First-principles data

Compound; Symmetry; Functional; Result
UHg2F6; P-31m; r2SCAN+rVV10; "wavelength at the reflectance minimum 680 nm; minimum reflectance of the dip 4 %"
Au2Pd3Y; Cmmm; r2SCAN meta-GGA; "yttrium electric field gradient (V_zz) -1.47 ×10²¹ V/m²; (V_xx − V_yy)/V_zz at the Y site 0.02"
BiAgLi2I6; R3; r2SCAN meta-GGA; "wavenumber of the lowest-lying optical phonon at the Brillouin zone centre (negative if imaginary) 18.01 cm^-1; one-third of the trace of the high-frequency dielectric tensor 4.974; polarization-averaged long-wavelength refractive index 2.230; optical birefringence (extraordinary minus ordinary) -0.154"
Co5Si3; P6_3/mcm; r2SCAN meta-GGA; formation enthalpy -0.31 eV/atom